DFT results

- galenobismutite (PbBi2S4): r2SCAN+rVV10 net moment 0.00 μB/formula unit